DFT results

| Crystal | Symmetry | System | Method | Remark | Unpaired-spin count for q = +5 | Unpaired-spin count for q = +4 | Unpaired-spin count for q = +3 | Unpaired-spin count for q = +1 |
|---|---|---|---|---|---|---|---|---|
| monoclinic calcium niobium oxide (Ca₄Nb₂O₉) | P2₁/c | Nbᵢ | r2SCAN with HSE06 band edges | further charges may be stable | 0.00 | 1 | 0.00 | 0.00 |